DFT results

r²SCAN run on orthorhombic AlCo4Ge [Pmc2_1] finished: magnetisation = 0.79 T, spin polarisation at Fermi level = -35 %
r²SCAN run on PuHfF6 [Fm-3m] finished: magnetisation = 0.39 T, spin polarisation at Fermi level = 91 %
r²SCAN run on cubic NiCo28 [I-43m] finished: magnetisation = 1.92 T, spin polarisation at Fermi level = -67 %
r2SCAN+U run on Ac2MgVO6 [R-3] finished: magnetisation = 0.094 T
r²SCAN run on orthorhombic Al3V12Sb [Pmmm] finished: magnetisation = 0.024 T, spin polarisation at Fermi level = 0.0 %
r2SCAN+rVV10 run on monoclinic CuCa2Rb3Cl9 [C2/m] finished: magnetisation = 0.028 T
r2SCAN+U run on rhombohedral Cs2UB2O6 [R-3m] finished: magnetisation = 0.13 T
r2SCAN+U+rVV10 run on monoclinic CrBr2Cl [C2/m] finished: magnetisation = 0.34 T
r²SCAN run on orthorhombic Ti2Y2LiO5S2 [Immm] finished: magnetisation = 0.055 T, spin polarisation at Fermi level = 36 %
r²SCAN run on cubic Sn2Sc6B [Fm-3m] finished: magnetisation = 0.14 T, spin polarisation at Fermi level = 39 %
r²SCAN run on rhombohedral Fe6LiGe5 [R-3m] finished: magnetisation = 0.015 T, spin polarisation at Fermi level = -10 %
r²SCAN run on monoclinic RhCo2Y6 [C2/m] finished: magnetisation = 0.015 T, spin polarisation at Fermi level = -1 %
r2SCAN+rVV10 run on triclinic AuO2F4 [P-1] finished: magnetisation = 0.12 T
r²SCAN run on monoclinic Cr2MnK3S6 [C2/m] finished: magnetisation = 0.47 T
r2SCAN+U run on triclinic V3Rb2CsF12 [P-1] finished: magnetisation = 0.23 T
r²SCAN run on trigonal Ta2EuRa3O9 [P-3m1] finished: magnetisation = 0.35 T, spin polarisation at Fermi level = 98 %